With r²SCAN, we obtain for barium tetrafluoroborate [C2/m] a shortest B–F distance of 1.39 Å and a shortest Ba–F distance of 2.69 Å.
With r²SCAN, we obtain for Ag<sub>2</sub>BaP<sub>2</sub> [I4/mmm] a distance between nearest phosphorus atoms of 2.29 Å, a shortest Ag–P distance of 2.69 Å and a shortest Ba–P distance of 3.40 Å.
Calculations on Ca4Rh2Zn3 [C2/m] with r²SCAN yield a shortest Rh–Zn distance of 2.52 Å and a shortest Ca–Rh distance of 2.79 Å.
With r2SCAN+rVV10, we obtain for C17H13CuIN3S [P-1] a shortest H–I distance of 2.43 Å.
Calculations on paralaurionite (lead hydroxychloride) with r2SCAN+rVV10 yield a shortest O–H distance of 0.97 Å, a shortest Pb–O distance of 2.39 Å and a shortest H–Cl distance of 2.66 Å.
With r2SCAN+U+rVV10, we obtain for Br<sub>8</sub>Co<sub>2</sub>PbRb [R-3] a shortest Co–Br distance of 2.35 Å, a shortest Pb–Br distance of 2.93 Å and a shortest Rb–Br distance of 3.74 Å.
With r²SCAN, we obtain for Sc2MnCo2 [Immm] a distance between nearest cobalt atoms of 2.26 Å, a shortest Mn–Co distance of 2.44 Å and a shortest Sc–Co distance of 2.73 Å.
With r2SCAN+U, we obtain for CeK<sub>3</sub>O<sub>6</sub>Sb<sub>2</sub> [P-3m1] a shortest Sb–O distance of 1.93 Å, a shortest Ce–O distance of 2.37 Å and a shortest K–O distance of 2.87 Å.
Calculations on LaAlO3 [P-1] with r²SCAN yield a shortest Al–O distance of 1.74 Å and a shortest La–O distance of 2.34 Å.
Calculations on B<sub>7</sub>FeHf<sub>3</sub> [Cmcm] with r²SCAN yield a distance between nearest boron atoms of 1.74 Å, a shortest Fe–B distance of 2.19 Å and a shortest Hf–B distance of 2.45 Å.
With r2SCAN+rVV10, we obtain for CaLa<sub>2</sub>NZn [P4/mmm] a shortest Ca–N distance of 2.41 Å, a shortest La–N distance of 2.54 Å and a shortest La–Zn distance of 3.50 Å.
Calculations on Ca<sub>2</sub>Ni<sub>3</sub>P<sub>4</sub>Pd [P-4m2] with r²SCAN yield a shortest Ni–P distance of 2.26 Å, a shortest Pd–P distance of 2.41 Å and a shortest Ca–P distance of 3.01 Å.